{"compound": "V3Au2", "space_group": "I4/mmm", "method": "PET-OMat-S (machine-learned potential)", "cell volume V [Å³]": 151.9, "number of atoms in the cell": 10, "volume per atom [Å³]": 15.19}
{"compound": "tetragonal KGaGeO4", "space_group": "I-4, #82", "method": "PBEsol", "cell volume V (Z = 6) [Å³]": 686.7, "volume per atom [Å³]": 16.35}
{"compound": "tetragonal Br", "space_group": "I4/m, #87", "method": "LDA", "cell volume V (16 atoms) [Å³]": 511.3, "volume per atom [Å³]": 31.95}
{"compound": "monoclinic Ag5SF2", "space_group": "Cm, #8", "method": "r²SCAN", "cell volume V (Z = 2) [Å³]": 262.7, "volume per atom [Å³]": 16.42}
{"compound": "tetragonal CsLi2Cl3", "space_group": "I4/mmm, #139", "method": "PBE", "cell volume V [Å³]": 300.4, "number of atoms in the cell": 12}
{"compound": "monoclinic ordered CdS0.75Se0.25", "space_group": "Pm, #6", "method": "PET-OMat-S (machine-learned potential)", "cell volume V [Å³]": 216.5, "number of atoms in the cell": 8}
{"compound": "Re6IrCo", "space_group": "P4/mmm", "method": "r²SCAN", "cell volume V [Å³]": 112.6, "number of atoms in the cell": 8}
{"compound": "orthorhombic Sc4TaS2", "space_group": "Cmcm, #63", "method": "HSE06", "cell volume V [Å³]": 567.8, "number of formula units Z": 4}